Calculated properties

compound  space group  method  volume [Å³ per atom]
In2AlN2Sb  I-4m2  GGA-PBEsol  18